Calculated properties

Formula	Symmetry	Functional	E_RPA(compound) − E_RPA(competing phases) [meV/atom]
hexagonal AlZr2N	P63/mmc	the RPA on the rivals' mixture (on r2SCAN's orbitals)	34
hexagonal Hf5Si3	P63/mcm	the RPA on the rivals' mixture (on r2SCAN's orbitals)	34